DFT results

orthorhombic MgCaO2 (space group Pmmn)
functional: r2SCAN meta-GGA
one-dimensional r.m.s. amplitude of vibration of calcium atoms at 298 K: 0.066 Å
one-dimensional r.m.s. amplitude of vibration of magnesium atoms at 298 K: 0.080 Å
one-dimensional r.m.s. amplitude of vibration of oxygen atoms at 298 K: 0.076 Å

Ag3TaTe2Se2 (space group Cmm2)
functional: r2SCAN+rVV10
one-dimensional r.m.s. amplitude of vibration of silver atoms at 298 K: 0.175 Å
one-dimensional r.m.s. amplitude of vibration of tantalum atoms at 298 K: 0.113 Å
one-dimensional r.m.s. amplitude of vibration of tellurium atoms at 298 K: 0.147 Å
one-dimensional r.m.s. amplitude of vibration of selenium atoms at 298 K: 0.145 Å

triclinic SrZnMnP2O8 (space group P-1)
functional: r2SCAN+U
one-dimensional r.m.s. amplitude of vibration of strontium atoms at 298 K: 0.095 Å
one-dimensional r.m.s. amplitude of vibration of zinc atoms at 298 K: 0.095 Å
one-dimensional r.m.s. amplitude of vibration of manganese atoms at 298 K: 0.089 Å
one-dimensional r.m.s. amplitude of vibration of phosphorus atoms at 298 K: 0.075 Å
one-dimensional r.m.s. amplitude of vibration of oxygen atoms at 298 K: 0.098 Å

LaYO2(CN2) (space group P3m1)
functional: r2SCAN meta-GGA
one-dimensional r.m.s. amplitude of vibration of lanthanum atoms at 298 K: 0.075 Å
one-dimensional r.m.s. amplitude of vibration of yttrium atoms at 298 K: 0.076 Å
one-dimensional r.m.s. amplitude of vibration of carbon atoms at 298 K: 0.091 Å
one-dimensional r.m.s. amplitude of vibration of oxygen atoms at 298 K: 0.087 Å
one-dimensional r.m.s. amplitude of vibration of nitrogen atoms at 298 K: 0.109 Å

tetragonal Cu2TiP (space group I41/amd)
functional: r2SCAN meta-GGA
one-dimensional r.m.s. amplitude of vibration of titanium atoms at 298 K: 0.067 Å
one-dimensional r.m.s. amplitude of vibration of copper atoms at 298 K: 0.077 Å
one-dimensional r.m.s. amplitude of vibration of phosphorus atoms at 298 K: 0.065 Å

triclinic CuRb4Si2O7 (space group P-1)
functional: r2SCAN meta-GGA
one-dimensional r.m.s. amplitude of vibration of rubidium atoms at 298 K: 0.135 Å
one-dimensional r.m.s. amplitude of vibration of copper atoms at 298 K: 0.106 Å
one-dimensional r.m.s. amplitude of vibration of silicon atoms at 298 K: 0.100 Å
one-dimensional r.m.s. amplitude of vibration of oxygen atoms at 298 K: 0.133 Å

monoclinic SnSrGeO5 (space group C2/c)
functional: r2SCAN meta-GGA
one-dimensional r.m.s. amplitude of vibration of strontium atoms at 298 K: 0.103 Å
one-dimensional r.m.s. amplitude of vibration of tin atoms at 298 K: 0.063 Å
one-dimensional r.m.s. amplitude of vibration of germanium atoms at 298 K: 0.065 Å
one-dimensional r.m.s. amplitude of vibration of oxygen atoms at 298 K: 0.088 Å

monoclinic RuAg3Ca2O6 (space group C2/m)
functional: r2SCAN meta-GGA
one-dimensional r.m.s. amplitude of vibration of silver atoms at 298 K: 0.128 Å
one-dimensional r.m.s. amplitude of vibration of calcium atoms at 298 K: 0.096 Å
one-dimensional r.m.s. amplitude of vibration of ruthenium atoms at 298 K: 0.069 Å
one-dimensional r.m.s. amplitude of vibration of oxygen atoms at 298 K: 0.090 Å